1. Li2B2S5 (Cmcm): r²SCAN energy above hull 7 meV/atom, cohesive energy 4.19 eV/atom, density 1.82 g/cm³
2. perovskite-type Ta2CuO6 (Pmmm): r²SCAN energy above hull 2 meV/atom, cohesive energy 6.67 eV/atom, density 8.15 g/cm³, formation energy with spin-orbit coupling -2.569 eV/atom
3. Cr2Tl2TeS6 (C2/m): r²SCAN energy above hull 35 meV/atom, cohesive energy 3.44 eV/atom, density 5.32 g/cm³, formation energy with spin-orbit coupling -0.577 eV/atom
4. La3CsF10 (Fm-3m): r²SCAN energy above hull 12 meV/atom, cohesive energy 5.79 eV/atom, density 5.15 g/cm³